Computed values

LiKF2 [Cmcm] by DFT-r2SCAN → magnetic moment 0.00 μB per formula unit
Na2MnCoO3 [P212121] by PBE+U → magnetic moment 0.00 μB per formula unit
W2VB4 [Immm] by DFT-r2SCAN → net moment 0.00 μB/formula unit
Bi2SrO2F4 [I4/mmm] by r2SCAN+rVV10 → total magnetic moment per formula unit 0.00 μB
Cs2NaYH6 [Fm-3m] by DFT-HSE06 → net magnetic moment 0.00 μB per formula unit
TiFeN2 [I41/amd] by DFT-r2SCAN → net magnetic moment 0.00 μB/formula unit
ReSn7Zn8Cu8Ag8Se32 [I-4] by r2SCAN+rVV10 (remark: the magnetic order is undecided) → magnetic moment per formula unit 1.06 μB
YPt5 [F-43m] by DFT-r2SCAN → magnetic moment 0.00 μB/formula unit
FeCaB4 [Pbam] by DFT-r2SCAN → net moment 0.00 μB per formula unit
Dy2MgTiO6 [P21/c] by r2SCAN+rVV10 (remark: 4f moments left out) → net moment per formula unit 0.00 μB
CeSF [P63/mmc] by DFT (LDA) (remark: another spin order may be lower) → magnetic moment 0.97 μB per formula unit
ScGdSb [P4/nmm] by DFT-r2SCAN → total spin moment per formula unit 0.46 μB